First-principles data

We ran DFT-r2SCAN on MgSnP2 (I-42d) (remark: signs depend on the cell's orientation) and found that its 63 component of the linear electro-optic tensor r is -2.90 pm/V and its 41 component of the linear electro-optic tensor r is -2.80 pm/V.

When BaSiB2Se6 (P1) is calculated with DFT-r2SCAN (remark: signs depend on the cell's orientation), the 61 component of the linear electro-optic tensor r is -1.17 pm/V, the 12 component of the linear electro-optic tensor r is -0.99 pm/V, the 21 component of the linear electro-optic tensor r is 0.83 pm/V, the 51 component of the linear electro-optic tensor r is 0.81 pm/V, the 62 component of the linear electro-optic tensor r is 0.63 pm/V and the 42 component of the linear electro-optic tensor r is -0.26 pm/V.

We ran DFT-r2SCAN on Nb3LiO8 (Cm) (remark: signs depend on the cell's orientation) and found that its 53 component of the linear electro-optic tensor r is -2.39 pm/V, its 23 component of the linear electro-optic tensor r is 2.19 pm/V, its 31 component of the linear electro-optic tensor r is -1.67 pm/V and its 13 component of the linear electro-optic tensor r is -0.36 pm/V.

When K2CaZr(C2O4)4·8H2O (I-4) is calculated with r2SCAN and r2SCAN+rVV10 (remark: signs depend on the cell's orientation), the 13 component of the linear electro-optic tensor r is -0.58 pm/V, the 51 component of the linear electro-optic tensor r is -0.55 pm/V, the 41 component of the linear electro-optic tensor r is -0.04 pm/V and the 63 component of the linear electro-optic tensor r is -0.03 pm/V.

When Ca2BiO2(AsO4) (Cmc21) is calculated with DFT-r2SCAN (remark: signs depend on the cell's orientation), the 13 component of the linear electro-optic tensor r is 1.21 pm/V, the 23 component of the linear electro-optic tensor r is 0.68 pm/V, the 51 component of the linear electro-optic tensor r is 0.53 pm/V, the 33 component of the linear electro-optic tensor r is -0.52 pm/V and the 42 component of the linear electro-optic tensor r is 0.51 pm/V.

We ran DFT-r2SCAN on ZrNbP3O12 (R3c) (remark: signs depend on the cell's orientation) and found that its 33 component of the linear electro-optic tensor r is 2.71 pm/V, its 22 component of the linear electro-optic tensor r is -0.94 pm/V, its 13 component of the linear electro-optic tensor r is -0.51 pm/V and its 51 component of the linear electro-optic tensor r is 0.08 pm/V.

We ran DFT-r2SCAN on VCu3Se2S2 (Cmm2) (remark: signs depend on the cell's orientation) and found that its 33 component of the linear electro-optic tensor r is 0.58 pm/V, its 23 component of the linear electro-optic tensor r is 0.38 pm/V, its 51 component of the linear electro-optic tensor r is -0.25 pm/V, its 42 component of the linear electro-optic tensor r is 0.24 pm/V and its 13 component of the linear electro-optic tensor r is 0.02 pm/V.

We ran DFT-r2SCAN on GaAgGeS4 (I-4) (remark: signs depend on the cell's orientation) and found that its 41 component of the linear electro-optic tensor r is 4.18 pm/V, its 63 component of the linear electro-optic tensor r is 3.14 pm/V, its 51 component of the linear electro-optic tensor r is -0.80 pm/V and its 13 component of the linear electro-optic tensor r is -0.60 pm/V.

We ran DFT-r2SCAN on GaLaBaO4 (P2_12_12_1) (remark: signs depend on the cell's orientation) and found that its 52 component of the linear electro-optic tensor r is 0.91 pm/V, its 63 component of the linear electro-optic tensor r is 0.90 pm/V and its 41 component of the linear electro-optic tensor r is 0.65 pm/V.

We ran DFT-r2SCAN on La4Zr3O12 (P1) (remark: signs depend on the cell's orientation) and found that its 11 component of the linear electro-optic tensor r is 5.18 pm/V, its 13 component of the linear electro-optic tensor r is -3.86 pm/V, its 23 component of the linear electro-optic tensor r is -3.13 pm/V, its 21 component of the linear electro-optic tensor r is 2.30 pm/V, its 12 component of the linear electro-optic tensor r is 2.09 pm/V and its 31 component of the linear electro-optic tensor r is 1.93 pm/V.

When CoSi3P3 (P21) is calculated with DFT-r2SCAN (remark: signs depend on the cell's orientation), the 22 component of the linear electro-optic tensor r is -1.10 pm/V, the 41 component of the linear electro-optic tensor r is -0.40 pm/V, the 63 component of the linear electro-optic tensor r is -0.38 pm/V, the 52 component of the linear electro-optic tensor r is -0.34 pm/V, the 12 component of the linear electro-optic tensor r is 0.14 pm/V and the 43 component of the linear electro-optic tensor r is 0.09 pm/V.

We ran r2SCAN and r2SCAN+rVV10 on Ca3GeSe4 (Pmm2) (remark: signs depend on the cell's orientation) and found that its 51 component of the linear electro-optic tensor r is 105 pm/V, its 33 component of the linear electro-optic tensor r is 12.3 pm/V, its 13 component of the linear electro-optic tensor r is 11.2 pm/V, its 42 component of the linear electro-optic tensor r is 3.51 pm/V and its 23 component of the linear electro-optic tensor r is 0.87 pm/V.

We ran DFT-r2SCAN on RbGe3NbO9 (P-6c2) (remark: signs depend on the cell's orientation) and found that its 22 component of the linear electro-optic tensor r is -0.89 pm/V.

We ran DFT-r2SCAN on InLuO3 (P6_3cm) (remark: signs depend on the cell's orientation) and found that its 33 component of the linear electro-optic tensor r is -1.44 pm/V, its 51 component of the linear electro-optic tensor r is 0.83 pm/V and its 13 component of the linear electro-optic tensor r is -0.06 pm/V.

When Al2CS (I-42d) is calculated with DFT-r2SCAN (remark: signs depend on the cell's orientation), the 63 component of the linear electro-optic tensor r is 0.74 pm/V and the 41 component of the linear electro-optic tensor r is 0.73 pm/V.

When AuBrF6 (P21) is calculated with r2SCAN and r2SCAN+rVV10 (remark: signs depend on the cell's orientation), the 12 component of the linear electro-optic tensor r is 2.42 pm/V, the 32 component of the linear electro-optic tensor r is 1.35 pm/V, the 43 component of the linear electro-optic tensor r is 0.87 pm/V, the 63 component of the linear electro-optic tensor r is -0.69 pm/V, the 61 component of the linear electro-optic tensor r is -0.61 pm/V and the 22 component of the linear electro-optic tensor r is -0.48 pm/V.

When Ga2SrO4 (P2_1) is calculated with DFT-r2SCAN (remark: signs depend on the cell's orientation), the 41 component of the linear electro-optic tensor r is 0.25 pm/V and the 63 component of the linear electro-optic tensor r is -0.03 pm/V.

When WTa2Ba4O12 (R3m) is calculated with DFT-r2SCAN (remark: signs depend on the cell's orientation), the 51 component of the linear electro-optic tensor r is -4.22 pm/V, the 22 component of the linear electro-optic tensor r is -2.50 pm/V, the 13 component of the linear electro-optic tensor r is -1.05 pm/V and the 33 component of the linear electro-optic tensor r is 0.25 pm/V.

We ran DFT-r2SCAN on HgZn2S3 (Fdd2) (remark: signs depend on the cell's orientation) and found that its 13 component of the linear electro-optic tensor r is 5.88 pm/V, its 23 component of the linear electro-optic tensor r is -5.60 pm/V, its 51 component of the linear electro-optic tensor r is 4.64 pm/V, its 42 component of the linear electro-optic tensor r is -4.51 pm/V and its 33 component of the linear electro-optic tensor r is -0.13 pm/V.

When TaIrGe (F-43m) is calculated with DFT-r2SCAN (remark: signs depend on the cell's orientation), the 41 component of the linear electro-optic tensor r is -1.12 pm/V.

When ordered K0.5Li0.5NH2SO3 (P2_1) is calculated with DFT-r2SCAN (remark: signs depend on the cell's orientation), the 41 component of the linear electro-optic tensor r is 0.17 pm/V and the 32 component of the linear electro-optic tensor r is 0.10 pm/V.

We ran DFT-r2SCAN on 4H-AlN (remark: signs depend on the cell's orientation) and found that its 33 component of the linear electro-optic tensor r is -1.74 pm/V, its 13 component of the linear electro-optic tensor r is 0.59 pm/V and its 51 component of the linear electro-optic tensor r is 0.48 pm/V.

When ordered AgBSe0.5S1.5 (C2) is calculated with DFT-r2SCAN (remark: signs depend on the cell's orientation), the 32 component of the linear electro-optic tensor r is -2.05 pm/V, the 61 component of the linear electro-optic tensor r is 1.53 pm/V, the 12 component of the linear electro-optic tensor r is 1.51 pm/V, the 43 component of the linear electro-optic tensor r is -1.41 pm/V, the 63 component of the linear electro-optic tensor r is -1.28 pm/V and the 52 component of the linear electro-optic tensor r is -1.06 pm/V.

When ordered Zr0.5Ti0.5S3 (Pm) is calculated with r2SCAN and r2SCAN+rVV10 (remark: signs depend on the cell's orientation), the 11 component of the linear electro-optic tensor r is 0.14 pm/V, the 31 component of the linear electro-optic tensor r is -0.07 pm/V, the 53 component of the linear electro-optic tensor r is -0.02 pm/V and the 21 component of the linear electro-optic tensor r is 0.02 pm/V.

When LT-Mo2ZrO8 is calculated with DFT-r2SCAN (remark: signs depend on the cell's orientation), the 23 component of the linear electro-optic tensor r is 3.26 pm/V, the 33 component of the linear electro-optic tensor r is 1.89 pm/V, the 42 component of the linear electro-optic tensor r is 1.53 pm/V, the 13 component of the linear electro-optic tensor r is 0.76 pm/V and the 51 component of the linear electro-optic tensor r is 0.15 pm/V.

When Ta2AgLaO7 (I-4m2) is calculated with DFT-r2SCAN (remark: signs depend on the cell's orientation), the 51 component of the linear electro-optic tensor r is -1.24 pm/V and the 13 component of the linear electro-optic tensor r is -0.84 pm/V.

We ran r2SCAN and r2SCAN+rVV10 on In2ZnTe3Se (P1) (remark: signs depend on the cell's orientation) and found that its 31 component of the linear electro-optic tensor r is -0.51 pm/V, its 11 component of the linear electro-optic tensor r is -0.48 pm/V, its 23 component of the linear electro-optic tensor r is -0.48 pm/V, its 32 component of the linear electro-optic tensor r is 0.47 pm/V, its 33 component of the linear electro-optic tensor r is -0.42 pm/V and its 22 component of the linear electro-optic tensor r is 0.30 pm/V.

We ran r2SCAN and r2SCAN+rVV10 on SnInAgSe4 (I-4) (remark: signs depend on the cell's orientation) and found that its 41 component of the linear electro-optic tensor r is -6.00 pm/V, its 63 component of the linear electro-optic tensor r is -5.20 pm/V, its 51 component of the linear electro-optic tensor r is 3.08 pm/V and its 13 component of the linear electro-optic tensor r is 2.48 pm/V.

We ran DFT-r2SCAN on CaLaMgNbO6 (Cm) (remark: signs depend on the cell's orientation) and found that its 62 component of the linear electro-optic tensor r is -9.08 pm/V, its 42 component of the linear electro-optic tensor r is -3.86 pm/V, its 21 component of the linear electro-optic tensor r is -3.13 pm/V, its 33 component of the linear electro-optic tensor r is 3.10 pm/V, its 23 component of the linear electro-optic tensor r is -2.86 pm/V and its 51 component of the linear electro-optic tensor r is -2.81 pm/V.

When HfP2Se6 (R3) is calculated with r2SCAN and r2SCAN+rVV10 (remark: signs depend on the cell's orientation), the 22 component of the linear electro-optic tensor r is -1.18 pm/V, the 33 component of the linear electro-optic tensor r is -0.59 pm/V, the 41 component of the linear electro-optic tensor r is 0.31 pm/V, the 11 component of the linear electro-optic tensor r is -0.11 pm/V, the 51 component of the linear electro-optic tensor r is 0.07 pm/V and the 13 component of the linear electro-optic tensor r is 0.05 pm/V.

When GaZn2CuTe4 (I-42m) is calculated with r2SCAN and r2SCAN+rVV10 (remark: signs depend on the cell's orientation), the 63 component of the linear electro-optic tensor r is -4.47 pm/V and the 41 component of the linear electro-optic tensor r is -4.37 pm/V.

We ran DFT-r2SCAN on CaGeSeO6 (P312) (remark: signs depend on the cell's orientation) and found that its 22 component of the linear electro-optic tensor r is 0.34 pm/V and its 41 component of the linear electro-optic tensor r is -0.05 pm/V.